DFT results

Formula  Symmetry  Method  Result
TiNb2Mo  F-43m  DFT-LDA  cell volume 258.6 Å³; number of formula units Z 4
B20 nickel monosilicide  No. 198  optPBE-vdW  volume of the unit cell (Z = 4) 93.91 Å³
CdHg2SSe2  No. 44  Stillinger-Weber (force field)  volume of the conventional unit cell 323.7 Å³; number of atoms in the cell 12
potassium aurate (KAuO2)  No. 53  r²SCAN  unit-cell volume 130.0 Å³; number of formula units Z 2
Na2ZnGeTe4  I-4  r²SCAN  unit cell volume (16 atoms) 537.3 Å³; volume per atom 33.58 Å³
ZrAl3-type MnPd3  -  GGA-PBE  unit cell volume (Z = 4) 241.3 Å³; volume per atom 15.08 Å³
MnNi4Sc  No. 216  HSE03  unit-cell volume 312.5 Å³; number of atoms in the cell 24
gadolinium oxycarbonate (Gd2O2(CO3))  No. 60  r²SCAN  volume of the conventional unit cell (32 atoms) 387.8 Å³; volume per atom 12.12 Å³